Calculated properties

Q: What does HSE give for Cs2KO2Pt in Pnnm, #58?
A: The magnitude of the largest Pt magnetic moment within atomic spheres is 0.44 μ_B and the magnitude of the largest O magnetic moment within atomic spheres is 0.20 μ_B.

Task: estimate the r²SCAN result for CuO8W2Zn in P1, #1.
Answer: bulk modulus K 124 GPa